Computed values

F₅O₇V₄ (P1)
functional: r²SCAN+U
electron effective mass: 4.40 m₀

H₃KSi (P2₁/m)
functional: GGA-PBEsol
electron effective mass: 0.96 m₀

I₅In₄K (I4/m)
functional: r²SCAN+rVV10
electron effective mass: 0.34 m₀

H₄S₃Sr (Pmc2₁)
functional: r²SCAN+rVV10
electron effective mass: 0.95 m₀

CaNbO₇Si₂ (C2)
functional: r²SCAN
electron effective mass: 6.10 m₀

F₂O₆Sb₂Zr (P-3m1)
functional: r²SCAN+D3(BJ)
electron effective mass: 0.48 m₀

AlBrHgS (P3m1)
functional: DFT-LDA
electron effective mass: 0.26 m₀